Calculated properties

Crystal, Space group, Functional, Remark, Intrinsic thermopower at 300 K [μV K⁻¹], Intrinsic thermopower at 600 K [μV K⁻¹], Intrinsic thermopower at 900 K [μV K⁻¹]
Ba1 Ca1 Si1, P4/nmm, r2SCAN+SOC, "The undoped crystal's own electrons and holes change the coefficient by 10 μV/K or more up to 10¹⁸ per cm³ at 300 K, up to 10²⁰ at 600 K and up to 10²⁰ at 900 K, and the second set's often at heavier doping and lower temperature too. Those values, of which some even have their sign reversed, hang on the gap, and on giving electrons and holes the same relaxation time. r2SCAN usually makes a gap too narrow. HSE06 gives these bands a gap of 0.44 eV", -275, -143, -100